Calculated properties

| compound | space group | case | functional | remark | formation energy [eV] |
|---|---|---|---|---|---|
| BaPtSn | P2$_{1}$3 | point defect V$_\text{Ba}^{0}$, Ba-rich | r2SCAN meta-GGA | - | 3.40 |
| SrPdTe | P$\bar{6}$m2 | point defect Pd$_\text{Te}^{0}$ (site 1 of 2), 36-atom cell, from the pure elements | DFT (PBEsol) | - | 2.53 |
| W$_{3}$MoSe$_{8}$ | P$\bar{6}$m2 | point defect V$_\text{W}^{0}$, site 2h at 1/3 2/3 0.25, W-rich | r²SCAN+rVV10 | - | 5.46 |
| SrZn(SeO$_{3}$)$_{2}$ | P2$_{1}$/c | point defect V$_\text{O}^{0}$, site 4e at 0.1 0.52 0.73, O-rich | r2SCAN meta-GGA | - | 2.75 |
| Cd$_{5}$S$_{2}$Se$_{2}$Te | P1 | point defect Te$_\text{Se}^{0}$ (site 2 of 2), 30-atom cell, from the pure elements | DFT (PBEsol) | - | 0.49 |
| TiP$_{2}$S$_{6}$ | R3 | point defect Li$_\text{i}^{0}$, 36-atom cell, from the pure elements | DFT (PBEsol) | doubtful: it includes the strain energy of another functional's geometry | -2.07 |
| TaIrCo4 | F-43m | neutral Ta vacancy, 24-atom cell, from the pure elements | HSE06 hybrid DFT | doubtful: it includes the strain energy of another functional's geometry | 1.99 |
| IrCo$_{3}$Ag$_{3}$Cu | P$\bar{4}$m2 | point defect Ag$_\text{Ir}^{0}$, 32-atom cell, from the pure elements | DFT (PBEsol) | - | -0.73 |
| Zn$_{4}$SSe$_{2}$Te | Amm2 | point defect V$_\text{Zn}^{0}$ (next to 2 Se and 2 Te), 32-atom cell, from the pure elements | r2SCAN meta-GGA | - | 2.59 |
| Li$_{2}$BaTiO$_{4}$ | I$\bar{4}$2m | point defect V$_\text{O}^{0}$, 32-atom cell, from the pure elements | r2SCAN meta-GGA | - | 6.46 |
| ZnGa$_{2}$GeO$_{6}$ | P$\bar{3}$m1 | point defect Ge$_\text{Ga}^{0}$, 40-atom cell, from the pure elements | r2SCAN meta-GGA | - | 1.98 |
| Cs$_{2}$MgPb | Cmcm | point defect He$_\text{i}^{0}$, 32-atom cell, from the pure elements | DFT (PBEsol) | - | 0.53 |
| RuFeIr$_{4}$ | Pmmm | point defect Ru$_\text{Ir}^{0}$ (next to 4 Fe, 7 Ir and 1 Ru), 36-atom cell, from the pure elements | PET-OMat-S (machine-learned potential) | - | 0.16 |
| Ti2Pt | I4/mmm | neutral O interstitial, 27-atom cell, from the pure elements | HSE06 hybrid DFT | doubtful: it includes the strain energy of another functional's geometry | -4.24 |
| CoPdNi10 | Imm2 | neutral Pd-on-Ni antisite (site 2 of 7), 36-atom cell, from the pure elements | r2SCAN meta-GGA | - | 0.13 |
| In$_{3}$GaTe$_{4}$ | Cmmm | point defect Te$_\text{Ga}^{0}$, 32-atom cell, from the pure elements | HSE06 hybrid DFT | doubtful: it includes the strain energy of another functional's geometry | 0.90 |